SrSc₂TiO₆ in P-3m1
functional: DFT-PBEsol
cell volume: 128.6 Å³
number of formula units Z: 1
volume per atom: 12.86 Å³

ThFe₄Al₈ in I4/mmm
functional: DFT-PBEsol
unit-cell volume: 378.5 Å³
number of formula units Z: 2
volume per atom: 14.56 Å³

ZrLiSi in P-6m2
functional: DFT-PBEsol
conventional cell volume (3 atoms): 47.11 Å³

CaGaSiN in P4/nmm
functional: TPSS
unit cell volume (Z = 2): 135.7 Å³
volume per atom: 16.96 Å³

Si₄CGe₃ in P-4m2
functional: PET-OMat-S (machine-learned potential)
cell volume V: 147.7 Å³
number of atoms in the cell: 8

Cu₂ZnO₄ in I4₁/a
functional: DFT-r2SCAN
conventional cell volume (28 atoms): 271.7 Å³
volume per atom: 9.703 Å³

Zr2W3Ti3Si8 in Pmm2
functional: DFT-PBE
cell volume: 253.0 Å³
number of formula units Z: 1

nitronium nitrate (N2O5) in P63/mmc
functional: r2SCAN+D3(BJ)
unit cell volume (14 atoms): 158.5 Å³

Cs₃SO₄F in P-43m
functional: vdW-DF3-opt2
cell volume V: 204.6 Å³
number of atoms in the cell: 9
volume per atom: 22.74 Å³

Al₄AsPTe₃ in P-6m2
functional: DFT-PBE
cell volume: 240.6 Å³
number of formula units Z: 1
volume per atom: 26.74 Å³

CsRbInBiI₆ in R3
functional: DFT-r2SCAN
volume of the unit cell (hexagonal axes, Z = 3): 1475 Å³

MnScInS3 in Cmcm
functional: DFT-r2SCAN
unit cell volume: 530.6 Å³
number of atoms in the cell: 24
volume per atom: 22.11 Å³

zinc tin trioxide in Amm2
functional: rigid-ion Morse (force field)
conventional cell volume (Z = 2): 165.8 Å³
volume per atom: 16.58 Å³

ZrTi2GeO8 in P-1
functional: SevenNet-0 (machine-learned potential)
unit cell volume: 133.3 Å³
number of formula units Z: 1
volume per atom: 11.11 Å³

V₅Ni in P6₃/mmc
functional: MACE-MPA-0 (machine-learned potential)
volume of the conventional unit cell: 160.1 Å³
number of atoms in the cell: 12

Mg2Hg2S3Te in Pmmm
functional: TM
unit cell volume (8 atoms): 170.8 Å³

NbW₂ in P-3m1
functional: rev-vdW-DF2
unit cell volume: 49.46 Å³
number of formula units Z: 1
volume per atom: 16.49 Å³

cobalt diselenide in Pbcn
functional: DFT-r2SCAN
unit cell volume: 208.2 Å³
number of formula units Z: 4
volume per atom: 17.35 Å³

Ag2SnS2Se in Cmc21
functional: r2SCAN+D3(BJ)
cell volume V: 602.8 Å³
number of formula units Z: 4
volume per atom: 25.12 Å³

Ti4N3O in Cmmm
functional: AM05
unit cell volume: 151.2 Å³
number of formula units Z: 2
volume per atom: 9.447 Å³

WTi₂O₆ in P-31m
functional: DFT-r2SCAN
unit cell volume: 94.80 Å³
number of atoms in the cell: 9
volume per atom: 10.53 Å³

LiTaIr₂ in Fm-3m
functional: DFT-r2SCAN
cell volume: 228.8 Å³
number of atoms in the cell: 16

Mn₂CoSb in Imm2
functional: DFT-r2SCAN
unit-cell volume (Z = 2): 121.2 Å³
volume per atom: 15.15 Å³

strontium zirconium oxide in P4mm
functional: MACE-MPA-0 (machine-learned potential)
cell volume V (Z = 1): 74.53 Å³
volume per atom: 14.91 Å³